Computed values

Cs$_{3}$K$_{3}$MnCl$_{8}$ (R$\bar{3}$m, No. 166) by r2SCAN+U+rVV10 → unit-cell volume (hexagonal axes) 1601 Å³, number of atoms in the cell 45
FeV$_{2}$O$_{6}$ (P$\bar{1}$, No. 2) by r2SCAN+U → unit-cell volume (27 atoms) 303.8 Å³, volume per atom 11.25 Å³